DFT results

Formula  Space group  Functional  Remark  Result
Nb4TaCrN6  P3m1  DFT-PBEsol  another spin order may be lower  total magnetic moment per formula unit 0.52 μB
GaLiSi2As4  I-4  r2SCANh  -  net magnetic moment 0.00 μB per formula unit
TaSnS2  P63/mmc  DFT-r2SCAN  -  magnetic moment 0.00 μB/formula unit
Y5Sr  Amm2  DFT-r2SCAN  -  total spin moment 4.1 μB per formula unit
CrW3NbN5  P3m1  DFT (LDA)  -  total spin moment 0.00 μB per formula unit
GeAs2O7  P21  DFT-r2SCAN  -  net moment 0.00 μB per formula unit
InYS2  R-3m  r2SCAN+rVV10  -  net magnetic moment per formula unit 0.00 μB
W2Ta2LiB5  Cmcm  DFT-PBE  -  magnetic moment per formula unit 0.00 μB
TcSb2  Pnnm  DFT-r2SCAN  -  total spin moment 0.98 μB/formula unit
Ba3Zn4  Immm  DFT-r2SCAN  -  total spin moment 0.00 μB per formula unit
AlGaMn4P4  C2/m  DFT-PBEsol  another spin order may be lower  net magnetic moment per formula unit 1.74 μB
VZrHfS6  R3  rev-vdW-DF2  another spin order may be lower  magnetic moment per formula unit 1.00 μB